Simulation summary

rock-salt TiC [Fm$\bar{3}$m], uniaxial [111] strain of +1%
functional: HSE06
remark: without LO-TO splitting
highest zone-center phonon: 527 cm⁻¹

Na$_{2}$MgZnF$_{6}$ [P2$_{1}$/c]
functional: HSE06
calculated least direct gap: 7.95 eV
calculated band gap with spin-orbit coupling: 7.95 eV

ordered Mg$_{0.4}$Cd$_{0.6}$O [I4/mmm]
functional: r2SCAN
formation energy: -1.85 eV per atom

Ir$_{3}$Cu$_{2}$ [R$\bar{3}$m]
functional: r2SCAN
bulk modulus: 278 GPa